Ca₅Ge₂As₂ (#64)
functional: r²SCAN+rVV10
volume of the unit cell (Z = 4): 926.6 Å³

PdAuCu₂Sn₂ (#65)
functional: PBE
unit cell volume (24 atoms): 430.7 Å³

Be₂ZnCdSe₄ (#82)
functional: r2SCAN
volume of the conventional unit cell (16 atoms): 335.7 Å³
volume per atom: 20.98 Å³

TiIrRu2Si4 (Pm)
functional: SevenNet-l3i5 (machine-learned potential)
cell volume (Z = 1): 109.0 Å³

LaV₂Si₂C (#123)
functional: r²SCAN+SOC
unit-cell volume: 92.69 Å³
number of atoms in the cell: 6

BaIn (#221)
functional: PBE
unit-cell volume (Z = 1): 78.26 Å³

Tm2S3 (R-3c)
functional: HSE06
unit cell volume (hexagonal axes): 725.1 Å³
number of formula units Z: 6
volume per atom: 24.17 Å³

ordered Mg₀.₅Zn₀.₅O (#156)
functional: PET-OMat-S (machine-learned potential)
volume of the unit cell (8 atoms): 98.53 Å³